Crystal; Symmetry; Case; Method; Result; experiment
PdPtZn; Pm; (001) surface, ending in Zn over Pt; r²SCAN; work function φ 4.84 eV; -
CrB-type HfAl; -; (041)-oriented surface; GGA-PBEsol; surface energy σ 1.99 J m-2; -
monoclinic strontium europium iodide SrEuI4; P2/m; -; r2SCAN+rVV10; "EFG tensor eigenvalue V_zz for Sr 1.08 ×10²¹ V/m²; asymmetry parameter of the electric field gradient at Sr 0.08; size of the Sr NMR quadrupolar coupling C_Q 7.98 MHz; highest pure quadrupole resonance frequency of strontium 1.33 MHz; EFG tensor eigenvalue V_zz for Eu 2.06 ×10²¹ V/m²; asymmetry parameter of the electric field gradient at Eu 0.02"; -
orthorhombic intermetallic MgPdAl; Pnma; -; r²SCAN; "ε_2^inter(3 eV) 8.9; ε_2^inter(5 eV) 4.6"; -
tetragonal cobalt nickel aluminum germanide Co2Ni4AlGe5; I4/mmm; -; GGA-PBEsol; "C13 148.7 GPa; C33 189.2 GPa; C44 36.43 GPa; largest local spin magnetic moment μ_spin 0.445 Bohr magnetons; ν_VRH 0.423; polycrystalline longitudinal sound velocity 4.850 km s⁻¹"; -
tetragonal intermetallic FeCo2Pt9; P4/mmm; -; r²SCAN; "plasma energy 5.64 eV; root mean square (RMS) electron velocity on the Fermi surface 4.92 ×10⁵ m/s; ρλ 8.99 ×10⁻¹⁶ Ω m²; minimum plasma frequency 5.33 eV; maximum plasma energy ħω_p 5.78 eV; product of resistivity and electron mean free path along the most favourable axis 8.50 ×10⁻¹⁶ Ω m²"; -
zincblende ZnS; F-43m; temperature: 300; r2SCAN+rVV10; c-axis phonon thermal conductivity κ_ph at room temperature (Boltzmann transport equation, r²SCAN meta-GGA) 38.32 W/m-K; thermal conductivity = 0.264 W/(cm K), or 26.4 W/(m K) (zincblende, 273 K)
orthorhombic SrYCuTeS2; Cmcm; -; HSE06 + SOC; "Seebeck coefficient along a at zero doping and T = 900 K 214 uV/K; thermopower S (undoped, b direction, 900 K) -950 uV/K"; -
orthorhombic intermetallic K2AuBi; Cmcm; -; r2SCAN+rVV10; "EFG tensor eigenvalue V_zz for K -0.56 ×10²¹ V/m²; asymmetry parameter of the electric field gradient at K 0.24; size of the K NMR quadrupolar coupling C_Q 0.810 MHz; highest pure quadrupole resonance frequency of potassium 0.409 MHz; EFG tensor eigenvalue V_zz for Bi -37.2 ×10²¹ V/m²; asymmetry parameter of the electric field gradient at Bi 0.29"; -
orthorhombic titanium iron aluminum silicide Ti6Fe24AlSi17; Immm; -; r²SCAN; atomic volume 10.7 Å3/atom; -
TlSc(CO3)2; C2/c; -; r²SCAN; "shortest C–O distance 1.28 angstrom; shortest Sc–O distance 2.06 angstrom; shortest Tl–O distance 2.73 angstrom"; -
PbTiS2; R-3m; (01-15) surface; r²SCAN; work function φ 4.47 eV; -
orthorhombic NH4I3; Pnma; -; r2SCAN+rVV10; "EFG tensor eigenvalue V_zz for N -0.126 ×10²¹ V/m²; asymmetry parameter of the electric field gradient at N 0.88; size of the N NMR quadrupolar coupling C_Q 0.062 MHz; highest pure quadrupole resonance frequency of nitrogen 0.061 MHz"; -
tetragonal intermetallic Dy2Pd2In; P4/mbm; (110)-oriented surface, top layer a half-occupied layer of Dy, then 2 In and, on the other side, top layer a half-occupied layer of Dy, then Pd; r²SCAN; "averaged surface energy E_surf 1.36 J m-2; mean tensile surface stress τ (in-plane average) 1.1 N/m"; -
tetragonal intermetallic CsRbSr2Bi2; P4mm; -; r2SCAN shifted to the HSE06 gap + SOC; "computed E_onset − E_g 0.41 eV; E_onset (direct absorption, α = 10/μm) 1.95 eV; α at 589 nm (direct transitions only) 14 per μm; ideal PCE at 0.5 μm absorber thickness (direct transitions only) 20.8 %"; -
orthorhombic intermetallic Ti2MnRh3; Cmmm; -; r²SCAN; "magnetization 0.61 T; spin polarisation at the Fermi level -27 %"; -